We ran r2SCAN+rVV10 on GdSbTe₃ in R3m, #160 and found that its quadrupole coupling size (Sb) is 16.9 MHz and its highest NQR line (Sb) is 5.06 MHz.
When ScZrFeSi₂ in C2/m, #12 is calculated with r2SCAN, the mean Bader charge (Sc) is 1.53 e, the mean Bader charge (Zr) is 1.35 e, the mean Bader charge (Fe) is -0.48 e and the mean Bader charge (Si) is -1.20 e.
When CrVO4-type TiPO4 in Cmcm is calculated with r2SCAN+U, the electron mass (along a) is 4.1 m_e, the electron mass (along b) is 4.2 m_e and the electron mass (along c) is 9.7 m_e.
We ran DD-RSH-CAM on C5FeSe5 in C2/c (+1% biaxial strain in the (100) plane) and found that its computed band gap is 2.68 eV.
We ran r2SCAN+U on Cd₆NiO₈ in Fm-3m, #225 and found that its energy above hull is 26 meV/atom and its density is 7.27 g/cm³.
When Al₂GeS in I-42d, #122 is calculated with r2SCAN + SOC, the valence spin splitting is 12 meV and the conduction spin splitting is 0.00 meV.
When Ni₃Cu in P-6m2, #187 is calculated with r2SCAN, the resistivity times mean free path along worst axis is 18.2 ×10⁻¹⁶ Ω m².
We ran r2SCAN+rVV10 on BPS4 in I222 (at 600 K) and found that its frequency below which heat is carried in 100 nm grains (50%) is 168 cm-1 and its frequency below which heat is carried in 100 nm grains (90%) is 290 cm-1.
We ran r2SCAN+rVV10 on C₁₆H₂₄O₆ in P-1, #2 and found that its electron density of states mass is 4.4 m_e, its effective density of conduction states at 300 K is 2.3e+20 per cm³, its distance to the next conduction band is 0.65 eV, its hole mass is 4.6 m_e, its hole density of states mass is 4.8 m_e and its effective density of valence states at 300 K is 2.7e+20 per cm³.
We ran r2SCAN+rVV10 on amorphous (Ta₂O₅)₀.₅₈₇(GeO₂)₀.₂₇(TiO₂)₀.₁₄₃ (remark: a learned potential made the glass) and found that its electronic dielectric constant is 4.15 and its static dielectric constant is 18.3.
When WOs₃P₆Sb₂ in Cm, #8 is calculated with r2SCAN, the volume is 16.5 Å³/atom.
When RhPt₄Cu₄ in I4/mmm, #139 is calculated with r2SCAN, the mean Bader charge (Rh) is 0.08 e, the mean Bader charge (Pt) is -0.33 e and the mean Bader charge (Cu) is 0.31 e.